We ran DFT-r2SCAN on a (100) slab of tetragonal NaTaO3 in P4/mbm and found that its surface energy is 1.21 J/m².

We ran HSE06 + spin-orbit coupling on hole transport in pentahydroborite (CaB2O(OH)6·2H2O) (remark: The holes are so heavy that they may hop rather than move in bands, which the calculation assumes) and found that its highest power factor normalised by the relaxation time at room temperature is 3.3 ×10¹⁰ W/(m K² s), its highest power factor normalised by the relaxation time at 600 K is 3.7 ×10¹⁰ W/(m K² s) and its highest power factor normalised by the relaxation time at 900 K is 4.4 ×10¹⁰ W/(m K² s).

When AgPdF6 in P-1 is calculated with DFT-r2SCAN, the elastic stiffness constant C45 is 2.7 GPa, the elastic stiffness constant C46 is -5.3 GPa and the elastic stiffness constant C56 is 8.4 GPa.

When Sr2SI2 in P-3m1 is calculated with DFT (LDA), the calculated band gap E_g is 2.73 eV.

We ran r2SCAN+U on NiGeRuO5 in P-1 and found that its calculated minimum direct energy gap is 0.28 eV.

When interstitial Na in tetragonal BaTiO3 in P4mm is calculated with DD-RSH-CAM (remark: By its imaginary polar vibration the perfect crystal would distort at 0 K, and these numbers are for the undistorted form), the (0/+) thermodynamic transition level above the valence band edge is 4.34 eV and the (0/+) thermodynamic transition level below the conduction band edge is 0.00 eV.

When Lu2Mo3Si4 in Pnma is calculated with DFT-r2SCAN, the unscreened plasma frequency is 0.85 eV, the rms band velocity at the Fermi level is 1.43 ×10⁵ m/s, the resistivity–mean free path product (ρλ) is 107 ×10⁻¹⁶ Ω m², the ω_p,min is 0.74 eV, the ħω_p (max) is 0.93 eV and the resistivity–mean free path product along the best axis is 85.3 ×10⁻¹⁶ Ω m².

When the Au (111)/B-terminated aluminium diboride-type VB2 (0001) interface is calculated with r2SCAN+rVV10, the W_sep is 2.48 J/m², the adhesion work (no more than twice the surface energy of the metal) is 2.45 J/m² and the metal–substrate distance is 2.14 Å.